[r²SCAN+rVV10] BiTcO5 (P-1): exfoliation energy = 20.2 meV/Å^2